DFT results

- Th₂LaON₃ [Pnma]: r2SCAN+rVV10 unit cell volume (Z = 4) 470.4 Å³
- Ni₂RhFe [P3m1]: GGA-PBE cell volume (4 atoms) 48.76 Å³, volume per atom 12.19 Å³
- sodium lutetium germanate [Pnma]: r²SCAN volume of the conventional unit cell 373.0 Å³, number of atoms in the cell 28
- CsV₃O₁₂Te₂ [P6₃]: r²SCAN conventional cell volume (Z = 2) 520.6 Å³